Computed values

When Sc4MgPdZn2 [R-3m] is calculated with r2SCAN, the volume of the conventional unit cell (hexagonal axes) is 463.2 Å³ and the number of atoms in the cell is 24.
When ScTiN2 [R-3m] is calculated with SG4, the unit cell volume (hexagonal axes, Z = 3) is 121.2 Å³.
We ran r2SCAN on AgNbSe2 [P63mc] and found that its unit cell volume (Z = 2) is 166.2 Å³.
We ran GFN1-xTB (tight binding) on rock-salt vanadium(III) nitride and found that its cell volume V (8 atoms) is 66.21 Å³ and its volume per atom is 8.276 Å³.
When C5H4NBr3 [C2/m] is calculated with r2SCAN+rVV10, the unit cell volume (52 atoms) is 811.2 Å³ and the volume per atom is 15.60 Å³.
When Fe4Si5Ge3 [C2] is calculated with TPSSh, the unit cell volume is 357.0 Å³ and the number of atoms in the cell is 24.
When lutetium stannate (Lu2Sn2O7) [Fd-3m] is calculated with r2SCAN, the unit cell volume (Z = 8) is 1093 Å³.
When KZn4P2As [P4/mmm] is calculated with r2SCAN, the volume of the unit cell (8 atoms) is 165.6 Å³.
When Ra2LaWO6 [R-3m] is calculated with r2SCAN+U, the unit cell volume (hexagonal axes, Z = 3) is 498.0 Å³ and the volume per atom is 16.60 Å³.
When Te4AsP3I4 [P3m1] is calculated with r2SCAN+D3(BJ), the volume of the unit cell (12 atoms) is 363.4 Å³.
When HfV3 [P4/nmm] is calculated with MS1, the unit-cell volume (Z = 2) is 122.9 Å³.
When CdPb3S4 [Pm-3m] is calculated with HSE06, the volume of the conventional unit cell (8 atoms) is 200.9 Å³.
When InAlGa2As3Sb [Cm] is calculated with MACE-MPA-0 (machine-learned potential), the unit cell volume is 424.0 Å³, the number of formula units Z is 2 and the volume per atom is 26.50 Å³.
When Ca3Mg3Gd2 [R-3m] is calculated with PET-OMat-S (machine-learned potential), the volume of the conventional unit cell (hexagonal axes, 24 atoms) is 775.1 Å³.
We ran HSE06 on Cu2CdSiO4 [I-4] and found that its unit cell volume is 186.1 Å³ and its number of atoms in the cell is 16.
When Ba4As2S [Fd-3m] is calculated with PBEsol, the unit-cell volume is 2375 Å³ and the number of formula units Z is 8.
When SrNiP2O7 [P21/c] is calculated with r2SCAN+U, the unit cell volume is 552.2 Å³ and the number of atoms in the cell is 44.
When Ti2BiAs [R-3m] is calculated with PBEsol, the unit-cell volume (hexagonal axes) is 235.2 Å³ and the number of atoms in the cell is 12.
When NbW8 [I4/mmm] is calculated with GFN1-xTB (tight binding), the unit-cell volume (Z = 2) is 301.6 Å³.
We ran PBE on PtAuBiSn [P3m1] and found that its cell volume V is 95.52 Å³ and its number of formula units Z is 1.
When Hg2Ag3 [C2/m] is calculated with HSE12s, the unit cell volume (10 atoms) is 194.6 Å³.
When TbAgTe2 [P-421m] is calculated with PET-OMat-S (machine-learned potential), the cell volume V (8 atoms) is 240.5 Å³ and the volume per atom is 30.06 Å³.
We ran r2SCAN on Ta4Mo2C3 [P3m1] and found that its unit cell volume is 120.1 Å³ and its number of formula units Z is 1.
We ran PBEsol on Mg3ZnO4 [C2/m] and found that its volume of the conventional unit cell is 150.9 Å³ and its number of formula units Z is 2.
When HfPbB [P-3m1] is calculated with revTPSS, the cell volume V is 105.7 Å³, the number of formula units Z is 2 and the volume per atom is 17.61 Å³.
When Cs2TaNbO6 [Imm2] is calculated with HSE06, the unit-cell volume is 373.5 Å³ and the number of atoms in the cell is 20.
When fluorite cadmium difluoride [Fm-3m] is calculated with PBEsol, the conventional cell volume is 156.9 Å³, the number of atoms in the cell is 12 and the volume per atom is 13.07 Å³.
We ran PBEsol on Sn3C5 [P-43m] and found that its unit cell volume is 102.4 Å³, its number of formula units Z is 1 and its volume per atom is 12.80 Å³.
When CsBe(SO4)F [P213] is calculated with HSEsol, the cell volume (32 atoms) is 491.2 Å³ and the volume per atom is 15.35 Å³.
When CoNiP [P4/nmm] is calculated with PBEsol, the volume of the unit cell (6 atoms) is 63.24 Å³.
When Al2PAs [R-3m] is calculated with LDA, the unit cell volume (hexagonal axes) is 400.2 Å³, the number of formula units Z is 6 and the volume per atom is 16.68 Å³.
We ran r2SCAN+U on Cu2SiO4 [R-3] and found that its cell volume (hexagonal axes) is 1412 Å³, its number of formula units Z is 18 and its volume per atom is 11.21 Å³.